Calculated properties

crystal  space group  theory  result
Sr₂Te₃O₈  C2/c, #15  r2SCAN  effective hole mass 14° away from the [101̄] direction 8.5 m_0; hole effective mass along [010] 17 m_0
PbZr(PO₄)₂  C2/m, #12  r2SCAN  effective hole mass 11° away from the [101̄] direction 1.8 m_0; hole effective mass along [010] 3.3 m_0; effective hole mass 5° away from the [101] direction 5.0 m_0
BiGa₂Te₄  I4/m, #87  r²SCAN+rVV10  hole effective mass in the ab plane 0.38 m_0; hole effective mass along c 2.0 m_0
Rb2BaHgF8  P2/m  r2SCAN  m*h (∥ [101̄]) 5.9 m_0; effective hole mass 24° away from the [101] direction 12 m_0
K2Sn(BO3)2  R-3m  r2SCAN  hole effective mass in the ab plane 1.1 m_0; hole effective mass along c 43 m_0
Ba₂HgSb₂  Cmc2₁, #36  r²SCAN+rVV10  effective mass of holes in the a direction 0.17 m_0; hole effective mass along [010] 0.50 m_0; hole effective mass along c 0.87 m_0
Ba6Lu2W3O18  R-3m  r2SCAN  hole effective mass in the ab plane 2.9 m_0; hole effective mass along c 13 m_0
Ca₂TiSnSi₂O₁₀  P1̄, #2  r2SCAN  effective hole mass 6° away from the [110] direction 2.8 m_0; hole effective mass at 5° from the c* axis 4.7 m_0; effective hole mass 3° away from the [11̄0] direction 16 m_0
Zn₃Mn₃(AsO₄)₄  P2₁/c, #14  r²SCAN+U  hole effective mass along [010] 30 m_0; effective hole mass along a direction tilted 9° from the c axis 30 m_0
Tl2ErInI6  R3  r²SCAN+rVV10  hole effective mass in the ab plane 0.69 m_0; hole effective mass along c 2.6 m_0
C₁₀H₁₀O₄  P2₁/c, #14  r²SCAN+rVV10  hole effective mass along c 2.7 m_0; hole effective mass along [010] 8.0 m_0
RbBiSe2  R-3m  r²SCAN+rVV10  hole effective mass in the ab plane 0.94 m_0; hole effective mass along c 7.3 m_0
RbKMnCl₄  P2₁/m, #11  r²SCAN+U+rVV10  hole effective mass along [010] 0.75 m_0
Li₂PbUCl₈  P1̄, #2  r²SCAN+U  effective hole mass along a direction tilted 4° from the c axis 3.2 m_0; effective hole mass 23° away from the [110] direction 30 m_0; effective hole mass 18° away from the [11̄0] direction 32 m_0
C₆H₈Cl₄N₄Pt  C2/c, #15  r²SCAN+rVV10  effective hole mass 4° away from the [101] direction 7.7 m_0; hole effective mass along [010] 30 m_0; valence-band hole effective mass at an angle of 23° to a 44 m_0
RbPb₂IO₆  P2₁/c, #14  r2SCAN  valence-band hole effective mass at an angle of 6° to a 1.4 m_0; hole effective mass along [010] 4.3 m_0; hole effective mass at 6° from the c* axis 4.6 m_0
BaFeCr₂O₈  C2/m, #12  r²SCAN+U  hole effective mass along [010] 1.7 m_0; valence-band hole effective mass at an angle of 2° to a 10 m_0
CeCm(PO4)2  I-4m2  r²SCAN+U  hole effective mass along c 41 m_0
Tl₃PmBi₂S₆  C2/m, #12  r²SCAN+rVV10  effective hole mass along a direction tilted 13° from the c axis 0.77 m_0; mh at 13° to the (100) plane normal 1.0 m_0; hole effective mass along [010] 1.1 m_0
KB3SeO7  P21/c  r2SCAN  effective hole mass 23° away from the [101] direction 4.2 m_0; effective hole mass 11° away from the [101̄] direction 13 m_0
Rb₂TlTaO₄  I4̄, #82  r2SCAN  hole effective mass in the ab plane 5.5 m_0; hole effective mass along c 18 m_0
Na₃CmCl₆  R3, #146  r²SCAN+rVV10  hole effective mass in the ab plane 5.5 m_0; hole effective mass along c 3.6 m_0
Y₂Sc₄Se₉  P3̄c1, #165  r²SCAN+rVV10  hole effective mass in the ab plane 0.80 m_0; hole effective mass along c 0.33 m_0
Li3MoCl6  P-31c  r²SCAN+U  hole effective mass in the ab plane 4.2 m_0; hole effective mass along c 3.1 m_0